DFT results

## Au$_{2}$BaBi$_{4}$ in Cmmm
r2SCAN+D3(BJ) results
volume of the conventional unit cell (Z = 2): 413.5 Å³
volume per atom: 29.54 Å³

## AuLaPdSr in Amm2
r2SCAN results
conventional cell volume (Z = 2): 218.6 Å³
volume per atom: 27.33 Å³

## α-molybdenum diboride in P6/mmm
PBEsol results
unit cell volume (Z = 1): 25.92 Å³

## PrHfSbO₆ in P312
r2SCAN results
cell volume: 128.1 Å³
number of formula units Z: 1

## CaN$_{2}$O$_{8}$Zr in P$\bar{3}$
PBEsol results
cell volume V (Z = 1): 130.9 Å³
volume per atom: 10.90 Å³

## cubic cadmium monosulfide in F$\bar{4}$3m
r2SCAN+D4 results
cell volume V (Z = 4): 200.8 Å³
volume per atom: 25.10 Å³

## BaCu$_{13}$ in Fm$\bar{3}$c
r2SCAN results
cell volume V (Z = 8): 1562 Å³

## Cd7GeTe8 in P3m1
HSE06+D3 results
unit cell volume: 543.5 Å³
number of atoms in the cell: 16

## In₃PAsBi in Pm
SevenNet-0 (machine-learned potential) results
volume of the unit cell: 381.2 Å³
number of formula units Z: 2
volume per atom: 31.77 Å³

## alpha-tin(II) oxide
PBE+D3 results
volume of the unit cell: 73.53 Å³
number of formula units Z: 2
volume per atom: 18.38 Å³

## C$_{5}$PbSi$_{4}$ in Cm
r2SCAN results
unit-cell volume: 232.1 Å³
number of atoms in the cell: 20

## HfPdGeSi in Pmn21
r2SCAN results
unit cell volume (8 atoms): 138.7 Å³

## beta-strontium carbodiimide in R$\bar{3}$m
PBE+D3 results
unit cell volume (hexagonal axes, Z = 3): 206.0 Å³

## CeIr4Al4 in P4/nmm
r2SCAN results
volume of the unit cell (18 atoms): 290.7 Å³
volume per atom: 16.15 Å³

## A15 AuNb$_{3}$
SevenNet-l3i5 (machine-learned potential) results
unit cell volume: 145.3 Å³
number of formula units Z: 2

## stannite-type copper cadmium tin selenide
OFR2 results
cell volume V: 384.2 Å³
number of formula units Z: 2

## ceria (CeO2) in Fm-3m
MS2 results
unit cell volume: 158.7 Å³
number of formula units Z: 4

## AlAs$_{6}$In$_{4}$Sb in C222
PET-OMAD-S (machine-learned potential) results
cell volume: 673.7 Å³
number of atoms in the cell: 24

## AlSiTe$_{3}$ in P$\bar{3}$1m
r2SCAN+rVV10 results
unit-cell volume (Z = 2): 291.6 Å³

## Sc$_{2}$SeTe in R$\bar{3}$m
SOGGA results
conventional cell volume (hexagonal axes, 12 atoms): 261.4 Å³
volume per atom: 21.78 Å³

## Al$_{3}$GaN$_{4}$ in Pmn2$_{1}$
r2SCAN results
volume of the conventional unit cell: 170.2 Å³
number of formula units Z: 2
volume per atom: 10.64 Å³

## Au$_{2}$GaNiO$_{6}$ in C2/c
r2SCAN+U results
conventional cell volume (40 atoms): 450.4 Å³

## PtSn$_{4}$ in Ccce
rSCAN results
unit-cell volume: 479.6 Å³
number of atoms in the cell: 20

## Ce3U2O8N2 in C2/m
r2SCAN+U results
unit cell volume (60 atoms): 804.6 Å³
volume per atom: 13.41 Å³